Simulation summary

Y2MoSiO8 [#82]
functional: r2SCAN meta-GGA
volume of the conventional unit cell: 278.6 Å³
number of atoms in the cell: 24

Sn2Cr3Te8 [#12]
functional: MACE-MPA-0 (machine-learned potential)
volume of the conventional unit cell (26 atoms): 788.9 Å³
volume per atom: 30.34 Å³

CSe2 [Pnma]
functional: HSE06+D3
volume of the conventional unit cell: 401.3 Å³
number of formula units Z: 4
volume per atom: 33.44 Å³

Ti2CoCu [#225]
functional: PET-OMat-S (machine-learned potential)
volume of the conventional unit cell (Z = 4): 219.9 Å³
volume per atom: 13.74 Å³

Cr2O3 (chromium(III) oxide) [#167]
functional: DFT-LDA
volume of the conventional unit cell (hexagonal axes, 30 atoms): 267.1 Å³
volume per atom: 8.903 Å³

Zr2CuPdAl2 [#12]
functional: SevenNet-l3i5 (machine-learned potential)
volume of the conventional unit cell (12 atoms): 203.0 Å³

Li5PO [#216]
functional: GGA-PBEsol
volume of the conventional unit cell: 401.3 Å³
number of atoms in the cell: 28
volume per atom: 14.33 Å³

Ta2AsP [#8]
functional: PET-MAD-S 1.6 (machine-learned potential)
volume of the conventional unit cell: 264.3 Å³
number of formula units Z: 4

BaIrZn3 [#107]
functional: HSE06 hybrid DFT
volume of the conventional unit cell: 227.1 Å³
number of atoms in the cell: 10
volume per atom: 22.71 Å³

InAlSi2O6 [#88]
functional: r2SCAN meta-GGA
volume of the conventional unit cell: 2450 Å³
number of atoms in the cell: 160

Y2ScGaN4 [#166]
functional: GGA-PBEsol
volume of the conventional unit cell (hexagonal axes): 297.4 Å³
number of atoms in the cell: 24
volume per atom: 12.39 Å³

YbPd5Al2 [I4/mmm]
functional: r2SCAN meta-GGA
volume of the conventional unit cell (16 atoms): 245.6 Å³
volume per atom: 15.35 Å³